| Crystal | Space group | Functional | Remark | Result |
|---|---|---|---|---|
| CdPbSi | P6_3/mmc | PBEsol | - | unit-cell volume 136.1 Å³; number of formula units Z 2; volume per atom 22.69 Å³ |
| KCuH2 | C2/m | r2SCAN | - | unit-cell volume 251.2 Å³; number of atoms in the cell 16 |
| Mg5TiAl2 | C222 | LDA | doubtful | unit-cell volume 307.4 Å³; number of formula units Z 2 |
| Mg3Hf2TiPt6 | I4/mmm | r2SCAN | - | unit-cell volume 396.7 Å³; number of atoms in the cell 24; volume per atom 16.53 Å³ |
| Ca3Cu2Zn2P4 | P-3m1 | r2SCAN0 | - | unit-cell volume 206.0 Å³; number of atoms in the cell 11 |
| CBr2O4 | Pna2_1 | r2SCAN+rVV10 | - | unit-cell volume 447.0 Å³; number of formula units Z 4; volume per atom 15.96 Å³ |
| FeNi3 | I4/mmm | r2SCAN | - | unit-cell volume 86.73 Å³; number of formula units Z 2 |
| CoPd2Pt | R3m | EAM (force field) | - | unit-cell volume (hexagonal axes) 166.7 Å³; number of atoms in the cell 12; volume per atom 13.90 Å³ |
| Sc5Pt | C2/m | r2SCAN | - | unit-cell volume (12 atoms) 269.9 Å³; volume per atom 22.49 Å³ |
| IrRhZn4Si2 | P-6m2 | r2SCAN | - | unit-cell volume (8 atoms) 116.4 Å³ |
| Pb3Zr2O7 | I4/mmm | PBEsol | - | unit-cell volume (Z = 2) 358.1 Å³; volume per atom 14.92 Å³ |
| AuCuGa2TeSe3 | Cm | HSE06 | - | unit-cell volume (Z = 2) 393.8 Å³ |